r²SCAN predicts that Pb1 Si3 (P4̄m2) has a volume of the conventional unit cell of 97.37 Å³ and a number of formula units Z of 1.